RaPd2Ge in R-3m | r²SCAN | volume of the unit cell (hexagonal axes, Z = 3) 292.9 Å³ | volume per atom 24.41 Å³
SmPt3B in P4mm | r²SCAN | volume of the unit cell 80.75 Å³ | number of formula units Z 1
VPSe in Immm | PET-OMat-S (machine-learned potential) | volume of the unit cell 183.3 Å³ | number of atoms in the cell 12
KOs2O6 in Fd-3m | optB88-vdW | volume of the unit cell (Z = 8) 1049 Å³ | volume per atom 14.57 Å³
Sr2CN2BrI in Cm | r²SCAN | volume of the unit cell (Z = 2) 361.1 Å³ | volume per atom 25.79 Å³
ordered Si1.5Ge0.5C in P3m1 | DFT-LDA | volume of the unit cell 75.51 Å³ | number of atoms in the cell 6 | volume per atom 12.59 Å³
InGa6P7 in R3m | GFN1-xTB (tight binding) | volume of the unit cell (hexagonal axes, Z = 3) 958.5 Å³
MoPt in Pmma | MEAM (force field) | volume of the unit cell (Z = 2) 59.22 Å³
BaSrFe4P4 in Cmmm | PET-OMAD-S (machine-learned potential) | volume of the unit cell (20 atoms) 331.8 Å³
ZnO in R3m | r²SCANh | volume of the unit cell (hexagonal axes, 18 atoms) 211.3 Å³ | volume per atom 11.74 Å³
W2MoGeC4 in P3m1 | r²SCAN | volume of the unit cell (8 atoms) 100.6 Å³
WPtCu in P4/nmm | GGA-PBEsol | volume of the unit cell 84.00 Å³ | number of atoms in the cell 6 | volume per atom 14.00 Å³
SrBi2TiO6 in R3 | r²SCAN | volume of the unit cell (hexagonal axes) 447.6 Å³ | number of atoms in the cell 30 | volume per atom 14.92 Å³
CdTe | Stillinger-Weber (force field) | volume of the unit cell 271.8 Å³ | number of atoms in the cell 8
V in Im-3m | GGA-PBE | volume of the unit cell 26.96 Å³ | number of atoms in the cell 2
Hf2ZrGe2 in P4/mbm | HSE | volume of the unit cell 190.4 Å³ | number of formula units Z 2 | volume per atom 19.04 Å³
Ti3N2 in P-3m1 | r²SCAN | volume of the unit cell (Z = 1) 56.30 Å³
Hf3ZrTa4Nb8 in Pm-3m | GGA-PBEsol | volume of the unit cell 296.0 Å³ | number of formula units Z 1
Pb2Hg2S3Te in R3m | GGA-PBEsol | volume of the unit cell (hexagonal axes) 752.5 Å³ | number of atoms in the cell 24 | volume per atom 31.35 Å³
rhombohedral GeSe | GGA-PBEsol | volume of the unit cell (hexagonal axes, 6 atoms) 134.7 Å³ | volume per atom 22.45 Å³
VO(OH) in Cmc2_1 | r²SCAN+U+rVV10 | volume of the unit cell 147.7 Å³ | number of atoms in the cell 16
LaLuV2O8 in I-4m2 | GGA-PBE | volume of the unit cell (24 atoms) 344.3 Å³
Ba2TiSi2O8 in P4bm | r²SCAN | volume of the unit cell 381.4 Å³ | number of atoms in the cell 26 | volume per atom 14.67 Å³
SiSeS in I4_1/a | r²SCAN | volume of the unit cell (Z = 16) 1978 Å³